Simulation summary

According to band alignment in G0W0 (on r²SCAN's bands), the (001) face of δ-strontium metasilicate has an ionisation energy of the most stable surface (G₀W₀) of 7.87 eV and a surface one-shot GW electron affinity at the most stable facet of 0.25 eV.
According to G0W0 from r²SCAN, with the vacuum from r²SCAN, the (001) face of akermanite dicalcium magnesium disilicate has an ionisation energy of the most stable surface (G₀W₀) of 5.99 eV and a surface one-shot GW electron affinity at the most stable facet of -1.72 eV.
According to band alignment in G0W0 (on r²SCAN's bands), the (100) face of Ca₃Zr₂O₇ [#36] has an ionisation energy of the most stable surface (G₀W₀) of 6.26 eV and a surface G0W0 electron affinity of -0.10 eV.
At the band alignment in G0W0 (on r²SCAN's bands) level, the (101̄4) face of Ca₂Mg(CO₃)₃ [#165] shows an ionisation energy of the most stable surface (G₀W₀) of 8.73 eV and a surface one-shot GW electron affinity at the most stable facet of -0.09 eV.
At the band alignment in G0W0 (on r²SCAN's bands) level, the (011) face of Ba₃AlO₃NH₂ [#62] (remark: about 0.5 eV less on a face of like energy) shows an ionisation energy of the most stable surface (G₀W₀) of 4.39 eV and a surface G0W0 electron affinity of -0.92 eV.
According to band alignment in G0W0 (on r²SCAN's bands), the (100) face of spinel zinc gallate [#227] has an ionisation energy of the most stable surface (G₀W₀) of 8.27 eV and a surface G0W0 electron affinity of 3.27 eV.